First-principles data

Within r2SCAN+rVV10, monoclinic La4GaSe2S (space group No. 10) is found to have an energy above the convex hull of 44 meV per atom, a cohesion energy of 5.46 eV atom⁻¹, a N(E_F) of 0.50 per eV per atom, a band value of the electronic specific heat coefficient of 9.44 mJ/(mol K²) and a D_calc of 5.98 g cm⁻³.
Within r2SCAN, rhombohedral Pd2GaAl4 (space group No. 166) is found to have an energy above the convex hull of 114 meV per atom, a cohesion energy of 4.10 eV atom⁻¹, a N(E_F) of 0.34 per eV per atom, a band value of the electronic specific heat coefficient of 5.53 mJ/(mol K²) and a D_calc of 5.28 g cm⁻³.
tetragonal Ca2FePt3Ge4 (space group No. 115) was studied in r2SCAN, where its energy above the convex hull equals 38 meV per atom, its cohesion energy equals 4.84 eV atom⁻¹, its N(E_F) equals 0.40 per eV per atom, its band value of the electronic specific heat coefficient equals 9.5 mJ/(mol K²), its D_calc equals 9.09 g cm⁻³ and its ΔE_f with SOC equals -0.693 eV atom⁻¹.
monoclinic Ba2Pt6GeSi (space group No. 12) was studied in r2SCAN, where its energy above the convex hull equals 25 meV per atom, its cohesion energy equals 5.49 eV atom⁻¹, its N(E_F) equals 0.26 per eV per atom, its band value of the electronic specific heat coefficient equals 6.0 mJ/(mol K²), its D_calc equals 12.01 g cm⁻³ and its ΔE_f with SOC equals -0.774 eV atom⁻¹.
Within r2SCAN+U, monoclinic EuCu(CO3)2 (space group No. 15) is found to have an energy above the convex hull of 0.0 meV per atom, a N(E_F) of 0.69 per eV per atom, a band value of the electronic specific heat coefficient of 16.4 mJ/(mol K²) and a D_calc of 4.95 g cm⁻³.
orthorhombic HfZr6Nb (space group No. 38) was studied in r2SCAN, where its energy above the convex hull equals 89 meV per atom, its cohesion energy equals 5.79 eV atom⁻¹, its N(E_F) equals 0.86 per eV per atom, its band value of the electronic specific heat coefficient equals 16.24 mJ/(mol K²), its D_calc equals 7.56 g cm⁻³ and its ΔE_f with SOC equals 0.076 eV atom⁻¹.
tetragonal Mg5Au4Ga (space group No. 123) was studied in r2SCAN, where its energy above the convex hull equals 20 meV per atom, its cohesion energy equals 3.02 eV atom⁻¹, its N(E_F) equals 0.29 per eV per atom, its band value of the electronic specific heat coefficient equals 6.8 mJ/(mol K²), its D_calc equals 9.18 g cm⁻³ and its ΔE_f with SOC equals -0.521 eV atom⁻¹.
Within r2SCAN, tetragonal Pt4GeSi (space group No. 123) is found to have an energy above the convex hull of 0.0 meV per atom, a cohesion energy of 5.81 eV atom⁻¹, a N(E_F) of 0.24 per eV per atom, a band value of the electronic specific heat coefficient of 3.48 mJ/(mol K²), a D_calc of 15.2 g cm⁻³ and a ΔE_f with SOC of -0.560 eV atom⁻¹.